Computed values

Within HSE06 hybrid DFT, delafossite InCuO2 is found to have a unit cell volume (hexagonal axes) of 164.5 Å³ and a number of atoms in the cell of 12.

Ga2CoV [P4/mmm, No. 123] was studied in r2SCAN meta-GGA, where its conventional cell volume equals 51.04 Å³ and its number of formula units Z equals 1.

Within r2SCAN+U, FePtO4 [I41md] is found to have a volume of the unit cell of 256.8 Å³ and a number of formula units Z of 4.

TaBO4 [I41/amd, No. 141] was studied in r2SCAN+rVV10, where its unit cell volume (24 atoms) equals 211.0 Å³.

Within r2SCAN meta-GGA, Ge10Sn3SiC2 [Cm] is found to have a cell volume of 688.7 Å³ and a number of formula units Z of 2.

Within r2SCAN meta-GGA, IrV2B2 [Pnnm, No. 58] is found to have a volume of the unit cell of 202.4 Å³, a number of atoms in the cell of 20 and a volume per atom of 10.12 Å³.

Within r2SCAN meta-GGA, infinite-layer CuCaO2 is found to have a cell volume of 46.84 Å³ and a number of formula units Z of 1.

V2ZrHfO8 [P422, No. 89] was studied in r2SCAN meta-GGA, where its unit cell volume (12 atoms) equals 124.1 Å³ and its volume per atom equals 10.34 Å³.

Within DFT (PBEsol), ZnBaOS [Pca21, No. 29] is found to have a cell volume V of 328.1 Å³ and a number of formula units Z of 4.

Within GAM, Ca4PoTe3 [Pm-3m, No. 221] is found to have a volume of the unit cell of 281.4 Å³ and a number of formula units Z of 1.

GaAuLaCa [F-43m, No. 216] was studied in PET-OMAD-S (machine-learned potential), where its unit cell volume equals 392.5 Å³ and its number of atoms in the cell equals 16.

Within DFT (PBEsol), Sn3N2P2 [P21/m, No. 11] is found to have a cell volume of 279.4 Å³ and a number of atoms in the cell of 14.

Within PET-OMAD-S (machine-learned potential), TiSiC2 [P-4m2] is found to have a conventional cell volume of 92.96 Å³ and a number of formula units Z of 2.

Within DFT (PBE), MoTiGe2 [P-6m2, No. 187] is found to have a unit-cell volume of 64.50 Å³ and a number of atoms in the cell of 4.

Within DFT (PBEsol), OsThH6 [R-3m, No. 166] is found to have a unit cell volume (hexagonal axes, 24 atoms) of 199.4 Å³.

Within r2SCAN, at 300 K with vibrations, cubic SnNb3 is found to have a cell volume V of 150.3 Å³ and a number of formula units Z of 2.